compound & symmetry & functional & index of refraction calculated with HSE06 & optical birefringence from the HSE06 hybrid functional \\
\hline
Sr$_2$B$_6$O$_{11}$ & #2 & HSE06, on the structure from r2SCAN+rVV10, of the electrons alone, at long wavelengths & 1.548 & 0.160 \\
Cu$_2$MgTiO$_4$ & #10 & HSE06, on the structure from r2SCAN+U, of the electrons alone, at long wavelengths & 2.325 & 0.177 \\
Al2CS & I-42d & HSE06, on the structure from r2SCAN, of the electrons alone, at long wavelengths & 2.423 & 0.060 \\